Simulation summary

Within r²SCAN, IrPt₃Sb₈ (R-3, #148) is found to have a states at the Fermi level of 0.30 per eV per atom.

Au₃MnNaTe₄ (P-43m, #215) (constrained to the NaAu₃TiTe₄ lattice) was studied in PBEsol+DMFT, where its largest lasting moment of a d shell in the paramagnet equals 3.851 μB and its largest instantaneous moment of a d shell equals 3.962 μB.

Within r2SCAN+rVV10, CaB2C6 (Fmm2) is found to have a calculated least direct gap of 0.73 eV.

Within r2SCAN+rVV10, ordered AgIn₀.₅Ga₀.₅TeSe (C2, #5) is found to have an elastic constant (C11) of 77.7 GPa, an elastic constant (C12) of 44.1 GPa, an elastic constant (C13) of 32.1 GPa, an elastic constant (C22) of 58.7 GPa, an elastic constant (C23) of 44.6 GPa and an elastic constant (C33) of 74.4 GPa.

Within r2SCAN with spin–orbit coupling, HfV3Ga2N2 (P3m1) is found to have an orbital moments (spins along a, Hf) of -0.001 μB.

monoclinic Li₂O₃Ti was studied in r²SCAN, where its gap slope with pressure equals -8.0 meV/GPa, its calculated gap slope with log volume equals 0.94 eV, its calculated least direct gap slope with log volume equals 0.11 eV and its hydrostatic bulk modulus equals 117 GPa.

Within r²SCAN, Ag₃SrZn₂ (P6/mmm, #191) (constrained to the SrMg₂Ag₃ lattice) is found to have a resistivity from phonons at 300 K (in the basal plane) of 21.61 μΩ cm, a resistivity from phonons at 300 K (along c) of 9.162 μΩ cm, an electron-phonon coupling constant λ of 0.481 and an electrons' mean free path at 300 K of 9.569 nm.

Within r²SCAN, GaIn₆Sn₂ (C2/m, #12) is found to have an electrons per atom (filled shells, In 5s) of 1.3, a band centre from the Fermi level (filled shells, In 5s) of -4.62 eV, an electrons per atom (filled shells, In 5p) of 1.7, a band centre from the Fermi level (filled shells, In 5p) of -3.69 eV, an electrons per atom (filled shells, Ga 4s) of 1.4 and a band centre from the Fermi level (filled shells, Ga 4s) of -5.12 eV.

Within r²SCAN, Yb2Cu4As3 (P-62m) is found to have a unscreened plasma energy of free electrons of 1.82 eV, a least unscreened plasma energy over polarisations of 1.43 eV, a lowest plasmon of 15.90 eV, a sunlight absorbed by an opaque piece of 58 %, a daylight through a 10 nm film of 31 % and a width of hyperbolic range of 0.00 eV.

Within r²SCAN, Se substituting for Si at the Al(001)/Si(001) interface (1.69×10¹⁴ atoms/cm²) (remark: the contact is strongly strained; the reference site may not be converged; an idealized interface; this method failed its lab check) is found to have a segregation energy (from the interior of Si) of -2.37 eV.

Within r2SCAN with HSE06 band edges, the Li_Ca defect in ilmenite-type CaO₃Sn is found to have a zero phonon line (electron capture at charge 0) of 3.51 eV, a relaxation energy (electron capture at charge 0) of 1.10 eV, a mean phonon energy (electron capture at charge 0) of 51 meV, a lower bound on the Huang Rhys factor (electron capture at charge 0) of 21.8, a classical barrier to nonradiative capture (electron capture at charge 0) of 1.32 eV and an emission peak if radiative (electron capture at charge 0) of 2.41 eV.

Within r2SCAN with spin–orbit coupling, Hf₂MnRu (P4/mmm, #123) is found to have a spin magnetisation of 0.31 T.